graphite (carbon) [P6₃/mmc, no. 194]; optB88-vdW; unit cell volume (4 atoms) 34.91 Å³; volume per atom 8.729 Å³
Li₄Ag₅ [I4/mmm, no. 139]; PET-OMat-S (machine-learned potential); unit cell volume 322.7 Å³; number of formula units Z 2
C2As4O4Se3 [C2/c]; r2SCAN+D4; unit cell volume 1083 Å³; number of formula units Z 4; volume per atom 20.83 Å³
BiLa₂MgO₆ [R3̄, no. 148]; MACE-MPA-0 (machine-learned potential); unit cell volume (hexagonal axes, 30 atoms) 435.2 Å³
Rb2NiScF6 [I4/mmm]; r2SCAN+U; unit cell volume 320.8 Å³; number of atoms in the cell 20
KCo2P2 [I4/mmm]; r²SCAN; unit cell volume 175.0 Å³; number of formula units Z 2
ZnSn₂PbS₄ [P2/m, no. 10]; r²SCAN; unit cell volume 184.6 Å³; number of atoms in the cell 8
Ag₂KPS₄ [I4̄2m, no. 121]; MACE-MPA-0 (machine-learned potential); unit cell volume (16 atoms) 374.7 Å³; volume per atom 23.42 Å³